Computed values

Compound; Space group; Case; Functional; Result
CoMn2O4; I41/amd; at 300 K; r²SCAN+U; "cubic forces at classical thermal displacements percent of harmonic 17; four phonon percent of heat carrying phonons scattering 5; tunnelling percent of conductivity 2"
Cd3SeS2; Fdd2, #43; at 300 kelvin; r²SCAN+rVV10; "cubic forces at classical thermal displacements percent of harmonic 23; four phonon percent of heat carrying phonons scattering 32"
YLaO3; Ibca, #73; at 300 kelvin; r²SCAN; "cubic forces at classical thermal displacements percent of harmonic 15; four phonon percent of heat carrying phonons scattering 3; tunnelling percent of conductivity 10"
ramsdellite MnO2; Pnma; at 300 K; r²SCAN+U; "cubic forces at classical thermal displacements percent of harmonic 12; four phonon percent of heat carrying phonons scattering 2; tunnelling percent of conductivity 0.00"
ordered In0.5Ga0.5As; I-42d, #122; at 300 kelvin; r²SCAN+rVV10; "cubic forces at classical thermal displacements percent of harmonic 17; four phonon percent of heat carrying phonons scattering 10; tunnelling percent of conductivity 1"
NiGa2GeO6; C2/c; at 600 K; r²SCAN+U; "cubic forces at classical thermal displacements percent of harmonic 20; four phonon percent of heat carrying phonons scattering 6; tunnelling percent of conductivity 6"
half-Heusler TiPtSn; F-43m; at 600 K; r²SCAN; "cubic forces at classical thermal displacements percent of harmonic 21; four phonon percent of heat carrying phonons scattering 9; tunnelling percent of conductivity 1"
Ca3MgFe2C6O18; P-1, #2; at 600 kelvin; r²SCAN+U; "cubic forces at classical thermal displacements percent of harmonic 18; four phonon percent of heat carrying phonons scattering 23"
Sr3B2Se6; C2/c, #15; at 300 kelvin; r²SCAN+rVV10; "cubic forces at classical thermal displacements percent of harmonic 18; four phonon percent of heat carrying phonons scattering 7; tunnelling percent of conductivity 15"
InScMgS4; Imma, #74; at 600 kelvin; r²SCAN; "cubic forces at classical thermal displacements percent of harmonic 29; four phonon percent of heat carrying phonons scattering 12; tunnelling percent of conductivity 8"
3R-MoTe2; R3m, #160; at 300 kelvin; r²SCAN+rVV10; "cubic forces at classical thermal displacements percent of harmonic 14; four phonon percent of heat carrying phonons scattering 3; tunnelling percent of conductivity 0.00"
SnBeCu2S4; I-42m, #121; at 300 kelvin; r²SCAN; "cubic forces at classical thermal displacements percent of harmonic 20; four phonon percent of heat carrying phonons scattering 12; tunnelling percent of conductivity 2"
Pt2GeO6; C2/m, #12; at 300 kelvin; r²SCAN+rVV10; "cubic forces at classical thermal displacements percent of harmonic 12; four phonon percent of heat carrying phonons scattering 3; tunnelling percent of conductivity 0.00"
Y4CoCr3O12; P-1; at 600 K; r²SCAN+U; "cubic forces at classical thermal displacements percent of harmonic 19; four phonon percent of heat carrying phonons scattering 9; tunnelling percent of conductivity 13"
BaSc2S4; Pnma; at 600 K; r²SCAN; "cubic forces at classical thermal displacements percent of harmonic 24; four phonon percent of heat carrying phonons scattering 7; tunnelling percent of conductivity 19"